DFT results

Within r2SCAN, Mg4YZn2 (space group Cmmm, orthorhombic) is found to have a unit cell volume (14 atoms) of 296.5 Å³ and a volume per atom of 21.18 Å³. beta-SeSn was studied in rev-vdW-DF2, where its cell volume (Z = 4) equals 214.2 Å³. Ir2S3 (space group Pbcn, orthorhombic) was studied in HSEsol, where its unit-cell volume (20 atoms) equals 305.0 Å³. vacancy-ordered double perovskite Cl6Rb2Te was studied in TPSS, where its unit cell volume (36 atoms) equals 1221 Å³.